crystal & space group & method & result \\
\hline
Ru$_{2}$HfSi & Fm$\bar{3}$m, cubic & DFT (r2SCAN) & band gap pressure coefficient 6.0 meV/GPa; computed V(dE_g/dV) -1.48 eV; computed hydrostatic deformation potential of the lowest direct gap (dE/d ln V) -1.67 eV; bulk modulus (K) 246 GPa \\
GaBrCl & C2/m, monoclinic & r2SCAN+rVV10 & band gap pressure coefficient -58.1 meV/GPa; computed V(dE_g/dV) 0.66 eV; computed hydrostatic deformation potential of the lowest direct gap (dE/d ln V) 1.00 eV; bulk modulus (K) 11.3 GPa \\
Pb5Zr3Ti2O15 & Cmm2 & DFT (r2SCAN) & band gap pressure coefficient -6.3 meV/GPa; computed V(dE_g/dV) 0.66 eV; computed hydrostatic deformation potential of the lowest direct gap (dE/d ln V) 2.36 eV; bulk modulus (K) 106 GPa \\
weberite-type Ag$_{2}$NiCrF$_{7}$ & - & r2SCAN+U & band gap pressure coefficient -13.9 meV/GPa; computed V(dE_g/dV) 1.22 eV; computed hydrostatic deformation potential of the lowest direct gap (dE/d ln V) 1.22 eV; d(log moment)/d(log volume) 0.05; bulk modulus (K) 87.1 GPa \\